Y3Au7Ga4 (P-1, no. 2), neutral Y vacancy (VY) (site 1 of 2), 28-atom simulation cell, with respect to the elemental phases | MS0 (remark: doubtful: it includes the strain energy of another functional's geometry) | energy of formation: 3.3 eV